Calculated properties

- trigonal CoGe7 (P-3m1): PET-MAD, harmonic, on a structure that the potential relaxed and DFT didn't lowest zone-center optical phonon frequency (MLIP, imaginary shown as negative) 6 cm-1, ML-potential frequency of the top Gamma-point phonon excluding the LO shift 291 cm-1, minimum phonon frequency over cell-doubling q-points with a machine-learned interatomic potential (negative values denote imaginary frequencies) 3 cm-1, wavenumber of the largest imaginary mode from a machine-learned force field (written as negative, 0 if absent) 0 cm-1, maximum phonon frequency (machine-learning potential) 291 cm-1, first moment of the normalised phonon DOS from a machine-learned potential 176 cm-1
- orthorhombic In2CuGe2N5 (Cmc21): PET-MAD, harmonic, on a structure that the potential relaxed and DFT didn't lowest zone-center optical phonon frequency (MLIP, imaginary shown as negative) 65 cm-1, ML-potential frequency of the top Gamma-point phonon excluding the LO shift 848 cm-1, minimum phonon frequency over cell-doubling q-points with a machine-learned interatomic potential (negative values denote imaginary frequencies) 44 cm-1, wavenumber of the largest imaginary mode from a machine-learned force field (written as negative, 0 if absent) 0 cm-1, maximum phonon frequency (machine-learning potential) 861 cm-1, first moment of the normalised phonon DOS from a machine-learned potential 384 cm-1
- rhombohedral CuRu5V3Ge (R3m), element: Ge: a learned potential, harmonic, on a structure that the potential relaxed and DFT didn't lowest zone-center optical phonon frequency (MLIP, imaginary shown as negative) 116 cm-1, ML-potential frequency of the top Gamma-point phonon excluding the LO shift 283 cm-1, minimum phonon frequency over cell-doubling q-points with a machine-learned interatomic potential (negative values denote imaginary frequencies) 59 cm-1, wavenumber of the largest imaginary mode from a machine-learned force field (written as negative, 0 if absent) 0 cm-1, maximum phonon frequency (machine-learning potential) 324 cm-1, first moment of the normalised phonon DOS from a machine-learned potential 202 cm-1